Calculated properties

| compound | symmetry | case | functional | remark | result |
|---|---|---|---|---|---|
| Zr2Ni | I4/mcm, #140 | uniaxial strain ε = +1.2% along [100] | DFT (PBEsol) | - | density of states within about 0.2 eV of the Fermi level 1.027 states/eV per atom; Drude plasma energy (mean over directions) 3.381 eV; resistivity times mean free path, ρλ (mean over directions) 12.31 10⁻¹⁶ Ω m²; energy relative to the unstrained cell 0.682 meV/atom; uniaxial stress, positive in tension 0.954 GPa |
| HfPdPb | F-43m | - | DFT (PBEsol) | - | bulk modulus 126 GPa |
| Ni3Ga3Si4 | Im-3m, #229 | - | a learned potential, at 300 K with vibrations, on a structure that the potential relaxed and DFT didn't | - | volume at 300 K with vibrations by a learned potential 13.68 Å³ per atom |
| CaSnN2 | R-3m, #166 | - | PET-MAD-S 1.6 (machine-learned potential) | doubtful: the cell is unstable against strain in DFT | elastic constant C11 93.92 GPa; elastic constant C12 29.55 GPa; elastic constant C13 40.79 GPa; elastic constant C33 215.0 GPa; elastic constant C44 -15.31 GPa |